Computed values

r²SCAN predicts that BaBi2Mo4O16 [C2/c] has a Ba-projected ⟨ω<sub>ph</sub>⟩ of 84 cm⁻¹, a Bi-projected ⟨ω<sub>ph</sub>⟩ of 87 cm⁻¹, a Mo-projected ⟨ω<sub>ph</sub>⟩ of 280 cm⁻¹ and an O-projected ⟨ω<sub>ph</sub>⟩ of 420 cm⁻¹.